Calculated properties

Crystal	Symmetry	Method	Minimum vertical gap from one-shot GW before the excitonic correction [eV]
Ca<sub>3</sub>Ga<sub>2</sub>O<sub>6</sub>	I4/mmm	G₀W₀@r²SCAN	4.89